First-principles data

Calculations on Ca4MgGa (space group #15) with r²SCAN yield a nearest neighbours (Ca–Ga) of 3.06 Å and a nearest neighbours (Ca–Mg) of 3.46 Å.